## BeZnSeTe (P3m1)
r2SCAN results
unit cell volume (4 atoms): 91.40 Å³